DFT results

Within r²SCAN, SrCuMnSe$_3$ [Cmcm] is found to have an average QTAIM atomic volume of Sr of 18.9 Å3, an average QTAIM atomic volume of Cu of 13.2 Å3, an average QTAIM atomic volume of Mn of 11.9 Å3 and an average QTAIM atomic volume of Se of 29.1 Å3.